Lu2SiO5 (space group P21/c), at 600 K
functional: r²SCAN
upper cut-off frequency enclosing 50% of the integrated spectral thermal conductivity κ(ω) for 100 nm grains: 58 1/cm
upper cut-off frequency enclosing 90% of the integrated spectral thermal conductivity κ(ω) for 100 nm grains: 362 1/cm

Hf2TiS6 (space group C2/m), at 300 K
functional: r2SCAN+rVV10
upper cut-off frequency enclosing 50% of the integrated spectral thermal conductivity κ(ω) for 100 nm grains: 47 1/cm
upper cut-off frequency enclosing 90% of the integrated spectral thermal conductivity κ(ω) for 100 nm grains: 136 1/cm

Y3IrO6 (space group R-3), at 300 K
functional: r²SCAN
upper cut-off frequency enclosing 50% of the integrated spectral thermal conductivity κ(ω) for 100 nm grains: 75 1/cm
upper cut-off frequency enclosing 90% of the integrated spectral thermal conductivity κ(ω) for 100 nm grains: 178 1/cm

SrLa$_2$ZrO$_6$ (space group #146), 300 K
functional: r²SCAN
upper cut-off frequency enclosing 50% of the integrated spectral thermal conductivity κ(ω) for 100 nm grains: 57 1/cm
upper cut-off frequency enclosing 90% of the integrated spectral thermal conductivity κ(ω) for 100 nm grains: 156 1/cm

CrVF$_6$ (space group #148), 300 K
functional: r2SCAN+U
upper cut-off frequency enclosing 50% of the integrated spectral thermal conductivity κ(ω) for 100 nm grains: 103 1/cm
upper cut-off frequency enclosing 90% of the integrated spectral thermal conductivity κ(ω) for 100 nm grains: 335 1/cm

Ca$_2$MnRhO$_6$ (space group #11), 600 K
functional: r2SCAN+U
upper cut-off frequency enclosing 50% of the integrated spectral thermal conductivity κ(ω) for 100 nm grains: 96 1/cm
upper cut-off frequency enclosing 90% of the integrated spectral thermal conductivity κ(ω) for 100 nm grains: 256 1/cm

antifluorite K$_2$Se, 300 K
functional: r2SCAN+rVV10
upper cut-off frequency enclosing 50% of the integrated spectral thermal conductivity κ(ω) for 100 nm grains: 62 1/cm
upper cut-off frequency enclosing 90% of the integrated spectral thermal conductivity κ(ω) for 100 nm grains: 114 1/cm

Na$_2$MgSiO$_4$ (space group #33), 300 K
functional: r²SCAN
upper cut-off frequency enclosing 90% of the integrated spectral thermal conductivity κ(ω) for 100 nm grains: 318 1/cm

BaP$_2$ (space group #14), 300 K
functional: r2SCAN+rVV10
upper cut-off frequency enclosing 50% of the integrated spectral thermal conductivity κ(ω) for 100 nm grains: 40 1/cm
upper cut-off frequency enclosing 90% of the integrated spectral thermal conductivity κ(ω) for 100 nm grains: 97 1/cm

Nd$_2$CoPtO$_6$ (space group #14), 300 K
functional: r2SCAN+U
upper cut-off frequency enclosing 50% of the integrated spectral thermal conductivity κ(ω) for 100 nm grains: 65 1/cm
upper cut-off frequency enclosing 90% of the integrated spectral thermal conductivity κ(ω) for 100 nm grains: 175 1/cm

Y$_2$GeO$_5$ (space group #62), 300 K
functional: r²SCAN
upper cut-off frequency enclosing 50% of the integrated spectral thermal conductivity κ(ω) for 100 nm grains: 85 1/cm
upper cut-off frequency enclosing 90% of the integrated spectral thermal conductivity κ(ω) for 100 nm grains: 214 1/cm

Li6CuB4O10 (space group P-1), at 300 K
functional: r²SCAN
upper cut-off frequency enclosing 50% of the integrated spectral thermal conductivity κ(ω) for 100 nm grains: 89 1/cm
upper cut-off frequency enclosing 90% of the integrated spectral thermal conductivity κ(ω) for 100 nm grains: 270 1/cm

CdZnSe$_2$ (space group #160), 300 K
functional: r2SCAN+rVV10
upper cut-off frequency enclosing 50% of the integrated spectral thermal conductivity κ(ω) for 100 nm grains: 48 1/cm
upper cut-off frequency enclosing 90% of the integrated spectral thermal conductivity κ(ω) for 100 nm grains: 106 1/cm

Zn$_3$ScAlO$_6$ (space group #160), 300 K
functional: r²SCAN
upper cut-off frequency enclosing 50% of the integrated spectral thermal conductivity κ(ω) for 100 nm grains: 120 1/cm
upper cut-off frequency enclosing 90% of the integrated spectral thermal conductivity κ(ω) for 100 nm grains: 308 1/cm

Sm3TaO7 (space group C2221), at 600 K
functional: r²SCAN
upper cut-off frequency enclosing 50% of the integrated spectral thermal conductivity κ(ω) for 100 nm grains: 59 1/cm
upper cut-off frequency enclosing 90% of the integrated spectral thermal conductivity κ(ω) for 100 nm grains: 307 1/cm

NaTiO(AsO4) (space group P21/c), at 300 K
functional: r²SCAN
upper cut-off frequency enclosing 50% of the integrated spectral thermal conductivity κ(ω) for 100 nm grains: 76 1/cm
upper cut-off frequency enclosing 90% of the integrated spectral thermal conductivity κ(ω) for 100 nm grains: 478 1/cm

ZnGeO$_3$ (space group #15), 300 K
functional: r²SCAN
upper cut-off frequency enclosing 50% of the integrated spectral thermal conductivity κ(ω) for 100 nm grains: 71 1/cm
upper cut-off frequency enclosing 90% of the integrated spectral thermal conductivity κ(ω) for 100 nm grains: 258 1/cm

La$_3$Si$_2$O$_8$F (space group #15), 600 K
functional: r²SCAN
upper cut-off frequency enclosing 50% of the integrated spectral thermal conductivity κ(ω) for 100 nm grains: 58 1/cm
upper cut-off frequency enclosing 90% of the integrated spectral thermal conductivity κ(ω) for 100 nm grains: 496 1/cm

CsCl-type CsI (space group #221), 300 K
functional: r2SCAN+rVV10
upper cut-off frequency enclosing 50% of the integrated spectral thermal conductivity κ(ω) for 100 nm grains: 43 1/cm
upper cut-off frequency enclosing 90% of the integrated spectral thermal conductivity κ(ω) for 100 nm grains: 63 1/cm

shirokshinite (KNaMg$_2$Si$_4$O$_{10}$F$_2$), 600 K
functional: r²SCAN
upper cut-off frequency enclosing 50% of the integrated spectral thermal conductivity κ(ω) for 100 nm grains: 176 1/cm
upper cut-off frequency enclosing 90% of the integrated spectral thermal conductivity κ(ω) for 100 nm grains: 483 1/cm

Bi$_2$TeSe$_2$ (space group #160), 300 K
functional: r2SCAN+rVV10
upper cut-off frequency enclosing 50% of the integrated spectral thermal conductivity κ(ω) for 100 nm grains: 32 1/cm
upper cut-off frequency enclosing 90% of the integrated spectral thermal conductivity κ(ω) for 100 nm grains: 105 1/cm

CaPtO$_3$ (space group #62), 300 K
functional: r²SCAN
upper cut-off frequency enclosing 50% of the integrated spectral thermal conductivity κ(ω) for 100 nm grains: 82 1/cm
upper cut-off frequency enclosing 90% of the integrated spectral thermal conductivity κ(ω) for 100 nm grains: 345 1/cm

TiF$_4$ (space group #15), 300 K
functional: r2SCAN+rVV10
upper cut-off frequency enclosing 50% of the integrated spectral thermal conductivity κ(ω) for 100 nm grains: 58 1/cm
upper cut-off frequency enclosing 90% of the integrated spectral thermal conductivity κ(ω) for 100 nm grains: 372 1/cm

SrCa$_4$Se$_5$ (space group #12), 600 K
functional: r2SCAN+rVV10
upper cut-off frequency enclosing 50% of the integrated spectral thermal conductivity κ(ω) for 100 nm grains: 82 1/cm
upper cut-off frequency enclosing 90% of the integrated spectral thermal conductivity κ(ω) for 100 nm grains: 133 1/cm

CuO (space group #131), 600 K
functional: r²SCAN
upper cut-off frequency enclosing 50% of the integrated spectral thermal conductivity κ(ω) for 100 nm grains: 104 1/cm
upper cut-off frequency enclosing 90% of the integrated spectral thermal conductivity κ(ω) for 100 nm grains: 236 1/cm

NbOI$_2$ (space group #5), 600 K
functional: r2SCAN+rVV10
upper cut-off frequency enclosing 50% of the integrated spectral thermal conductivity κ(ω) for 100 nm grains: 70 1/cm
upper cut-off frequency enclosing 90% of the integrated spectral thermal conductivity κ(ω) for 100 nm grains: 572 1/cm

SrScIrO$_6$ (space group #149), 300 K
functional: r²SCAN
upper cut-off frequency enclosing 50% of the integrated spectral thermal conductivity κ(ω) for 100 nm grains: 61 1/cm
upper cut-off frequency enclosing 90% of the integrated spectral thermal conductivity κ(ω) for 100 nm grains: 235 1/cm

ScSe2 (space group C2/m), at 300 K
functional: r²SCAN
upper cut-off frequency enclosing 50% of the integrated spectral thermal conductivity κ(ω) for 100 nm grains: 71 1/cm
upper cut-off frequency enclosing 90% of the integrated spectral thermal conductivity κ(ω) for 100 nm grains: 143 1/cm

BaAlGeH (space group #156), 300 K
functional: r²SCAN
upper cut-off frequency enclosing 50% of the integrated spectral thermal conductivity κ(ω) for 100 nm grains: 72 1/cm
upper cut-off frequency enclosing 90% of the integrated spectral thermal conductivity κ(ω) for 100 nm grains: 135 1/cm

Sr$_3$P$_6$O$_6$N$_8$ (space group #147), 600 K
functional: r²SCAN
upper cut-off frequency enclosing 50% of the integrated spectral thermal conductivity κ(ω) for 100 nm grains: 112 1/cm
upper cut-off frequency enclosing 90% of the integrated spectral thermal conductivity κ(ω) for 100 nm grains: 700 1/cm

K$_2$AuPO$_4$ (space group #11), 300 K
functional: r²SCAN
upper cut-off frequency enclosing 50% of the integrated spectral thermal conductivity κ(ω) for 100 nm grains: 34 1/cm
upper cut-off frequency enclosing 90% of the integrated spectral thermal conductivity κ(ω) for 100 nm grains: 153 1/cm

spinel AgIn$_5$S$_8$, 600 K
functional: r²SCAN
upper cut-off frequency enclosing 50% of the integrated spectral thermal conductivity κ(ω) for 100 nm grains: 36 1/cm
upper cut-off frequency enclosing 90% of the integrated spectral thermal conductivity κ(ω) for 100 nm grains: 131 1/cm